Formula; Symmetry; Case; Method; Remark; Result
ScWO4; P2/c, monoclinic; -; r2SCAN+U; -; "theoretical density 7.08 g/cm3; ΔE vs. competing phases 35 meV/atom"
Rb6Au3ICl2; C2/m; -; r2SCAN+rVV10; -; "principal EFG component Vzz at the I site 2.31 ×10²¹ V/m²; quadrupole asymmetry parameter for iodine 0.94; I quadrupolar coupling constant CQ (absolute value) 38.4 MHz; highest ν_NQR(I) 10.3 MHz; principal EFG component Vzz at the Cl site -0.33 ×10²¹ V/m²; quadrupole asymmetry parameter for chlorine 0.69"
TiAgAuIn; I-4m2; -; r²SCAN; -; "principal EFG component Vzz at the In site 4.03 ×10²¹ V/m²; quadrupole asymmetry parameter for indium 0.00; In quadrupolar coupling constant CQ (absolute value) 75.3 MHz; highest ν_NQR(In) 12.5 MHz"
ZnVAsO6; P-31c, trigonal; holes; r2SCAN + SOC; -; "thermoelectric power at 600 K and a carrier density of 1e+18 cm⁻³ 802 μV K⁻¹; thermoelectric power at 600 K and a carrier density of 1e+19 cm⁻³ 604 μV K⁻¹; thermoelectric power at 600 K and a carrier density of 1e+20 cm⁻³ 405 μV K⁻¹; thermoelectric power at 600 K and a carrier density of 1e+21 cm⁻³ 206 μV K⁻¹"
Ti4CoNi; P4/mmm, tetragonal; -; r²SCAN; -; "elastic constant C11 255 GPa; elastic constant C12 82.6 GPa; elastic constant C13 109 GPa; elastic constant C33 206 GPa; elastic constant C44 79.9 GPa; elastic constant C66 66.3 GPa"
SrHf(PO4)2; C2/m, monoclinic; -; HSE06; -; "ε∞ 2.74; optical index n 1.65; double refraction 0.017; below-gap reflectance 0.061; optical polarizability 14.6 Å³ per formula unit"
Ba2LaNbO6; I4/m, tetragonal; -; HSE06+BSE; doubtful; "binding energy of the lowest zero-momentum exciton 0.627 eV; photon energy of the first optically allowed exciton resonance 4.273 eV; index of refraction at 589 nm (excitons included) 2.233"
Y7ScO4; C2, monoclinic; -; LDA; doubtful: it includes the strain energy of another functional's geometry; E_form -2.19 eV atom⁻¹
Sr3Fe3TaSi2O14; P321, trigonal; -; HSE06; -; "calculated direct band gap 4.32 eV; calculated band gap with SOC 4.11 eV"
largely disordered Be3Mo gate electrode on a-Al2O3, interfacial oxygen 2 nm⁻²; -; -; r²SCAN; "a learned potential made the glass; this method failed its lab check"; effective metal work function 4.068 eV
Li3Ca2PaS6; C2/m, monoclinic; -; r²SCAN; -; "pressure coefficient of the band gap dE_g/dP -10.6 meV/GPa; calculated dE_g/d ln V 0.42 eV; calculated derivative of the smallest direct gap with respect to ln V -0.04 eV; hydrostatic bulk modulus 39.2 GPa"
LaYPt4In2; P-6m2, hexagonal; -; r²SCAN; -; E_form -1.04 eV atom⁻¹